Simulation summary

1. Mg4Al6OS12 in I-43m: r2SCAN G-modulus 24 GPa, Young's modulus 64 GPa